First-principles data

| formula | symmetry | theory | remark | magnetic moment [μB/formula unit] |
|---|---|---|---|---|
| trigonal Cl6 K2 Li1 Ti1 | P3̄m1, No. 164 | DFT (PBEsol) | another spin order may be lower | 1.0 |